First-principles data

formula	space group	functional	ε_2 at 0.5 eV excluding the intraband (Drude) term	ε_2 at 0.75 eV excluding the intraband (Drude) term	ε_2 at 1 eV excluding the intraband (Drude) term	ε_2 at 1.25 eV excluding the intraband (Drude) term	ε_2 at 1.5 eV excluding the intraband (Drude) term	ε_2 at 2 eV excluding the intraband (Drude) term
CaCuZn6	P4/mmm	r²SCAN	114	67	40	36	21	8.5
PdPt12Cu3	P4/mmm	r²SCAN	144	97	56	36	29	21
tetragonal intermetallic Y5Mg4Ru4	I4/m	r²SCAN	67	49	37	33	37	23
orthorhombic intermetallic Ti3Au2Ga3	Immm	r²SCAN	76	48	39	30	28	22